Computed values

We ran r2SCAN meta-GGA on delta-Ti3Hg and found that its volume of the conventional unit cell (Z = 1) is 72.00 Å³.
We ran r2SCAN meta-GGA on Ge(SeO3)2 (space group P21/c) and found that its volume of the conventional unit cell is 254.9 Å³, its number of atoms in the cell is 18 and its volume per atom is 14.16 Å³.
We ran DFT (PBEsol) on VPd2Cu (space group P4/mmm) and found that its volume of the conventional unit cell is 53.31 Å³ and its number of formula units Z is 1.
We ran r²SCAN+rVV10 on GaTeCl (space group Pnma) and found that its volume of the conventional unit cell is 359.8 Å³ and its number of formula units Z is 4.
When TiRu4Al3 (space group I4/mmm) is calculated with MACE-MPA-0 (machine-learned potential), the volume of the conventional unit cell is 222.8 Å³ and the number of formula units Z is 2.
When IrNiCuAl3 (space group P4mm) is calculated with HSE06 hybrid DFT, the volume of the conventional unit cell (6 atoms) is 76.43 Å³.
We ran rev-vdW-DF2 on 3R-WS2 (space group R3m) and found that its volume of the conventional unit cell (hexagonal axes) is 161.7 Å³, its number of atoms in the cell is 9 and its volume per atom is 17.97 Å³.
We ran DFT (PBEsol) on ZrOsGe (space group P-62m) and found that its volume of the conventional unit cell (9 atoms) is 147.0 Å³ and its volume per atom is 16.33 Å³.
We ran DFT (PBEsol) on Pb3CdSnS5 (space group R3m) and found that its volume of the conventional unit cell (hexagonal axes) is 721.1 Å³ and its number of atoms in the cell is 30.
When SrIn2O4 (space group P21/m) is calculated with DFT (PBEsol), the volume of the conventional unit cell (14 atoms) is 205.7 Å³.
When CoAuSe4 (space group P2/m) is calculated with r2SCAN meta-GGA, the volume of the conventional unit cell is 125.5 Å³, the number of atoms in the cell is 6 and the volume per atom is 20.92 Å³.
When GaAlAs2 (space group Pmn21) is calculated with DFT (PBE), the volume of the conventional unit cell is 188.8 Å³ and the number of formula units Z is 2.
When bixbyite Ga2O3 is calculated with DFT (PBEsol), the volume of the conventional unit cell is 801.4 Å³, the number of atoms in the cell is 80 and the volume per atom is 10.02 Å³.
When PdAl2 (space group Fm-3m) is calculated with DFT-LDA, the volume of the conventional unit cell is 199.5 Å³ and the number of formula units Z is 4.
We ran r²SCAN+rVV10 on PbCdBr3 (space group R-3) and found that its volume of the conventional unit cell (hexagonal axes) is 978.9 Å³ and its number of formula units Z is 6.
When NiSc (space group Cmcm) is calculated with HSE06 hybrid DFT, the volume of the conventional unit cell (Z = 4) is 130.6 Å³ and the volume per atom is 16.32 Å³.
We ran r²SCAN+U on CoFe3In3O10 (space group R3m) and found that its volume of the conventional unit cell (hexagonal axes) is 604.4 Å³ and its number of atoms in the cell is 51.
When Sr2CdO2I2 (space group C2/m) is calculated with HSEsol, the volume of the conventional unit cell is 351.8 Å³ and the number of atoms in the cell is 14.
We ran r²SCAN+rVV10 on CuGa5Se8 (space group C2) and found that its volume of the conventional unit cell (Z = 2) is 657.2 Å³ and its volume per atom is 23.47 Å³.
We ran rVV10 on InAl2Sb3 (space group P3m1) and found that its volume of the conventional unit cell is 154.0 Å³, its number of atoms in the cell is 6 and its volume per atom is 25.66 Å³.
When TaSn (space group P213) is calculated with DFT (PBEsol), the volume of the conventional unit cell is 156.3 Å³ and the number of formula units Z is 4.
When SrSnPb2 (space group P4/mmm) is calculated with WC, the volume of the conventional unit cell is 120.0 Å³ and the number of atoms in the cell is 4.
When GeBr4 (space group I-42m) is calculated with DFT-LDA, the volume of the conventional unit cell is 308.7 Å³, the number of atoms in the cell is 10 and the volume per atom is 30.87 Å³.
When CrB-type SrSi (space group Cmcm) is calculated with r2SCAN meta-GGA, the volume of the conventional unit cell is 221.5 Å³, the number of formula units Z is 4 and the volume per atom is 27.69 Å³.
We ran SevenNet-l3i5 (machine-learned potential) on In3SnBi (space group P21/m) and found that its volume of the conventional unit cell is 292.8 Å³ and its number of atoms in the cell is 10.
We ran r2SCAN meta-GGA on brownmillerite Ca2Al2O5 and found that its volume of the conventional unit cell is 406.1 Å³ and its number of formula units Z is 4.
We ran revPBE0 on In2Ga2P2SbAs (space group P2) and found that its volume of the conventional unit cell (8 atoms) is 208.1 Å³ and its volume per atom is 26.01 Å³.
When CdYAsSe (space group R3m) is calculated with PET-OMat-S (machine-learned potential), the volume of the conventional unit cell (hexagonal axes) is 387.9 Å³ and the number of formula units Z is 3.
We ran DFT (PBEsol) on Co8N (space group Fm-3m) and found that its volume of the conventional unit cell is 356.6 Å³ and its number of formula units Z is 4.
We ran vdW-DF3-opt1 on CdPb3Se2STe (space group Cm) and found that its volume of the conventional unit cell is 478.7 Å³, its number of atoms in the cell is 16 and its volume per atom is 29.92 Å³.
We ran r²SCAN+U on monoclinic Gd2MoO6 and found that its volume of the conventional unit cell is 951.8 Å³, its number of atoms in the cell is 72 and its volume per atom is 13.22 Å³.
When AgInSiSe4 (space group I-4) is calculated with r²SCAN+rVV10, the volume of the conventional unit cell is 375.8 Å³, the number of atoms in the cell is 14 and the volume per atom is 26.84 Å³.